Simulation summary

Calculations on a hexagonal Pd2Si(10-10)/tetragonal BaTiO3(110) stack with r²SCAN+rVV10 (remark: this method failed a lab check: work of separation) yield a work of separation of 1.13 J/m^2.
Calculations on monoclinic CdGeO5Pt [C2/c, no. 15] with DFT-r2SCAN yield a cell volume per atom of 12.1 A^3/atom.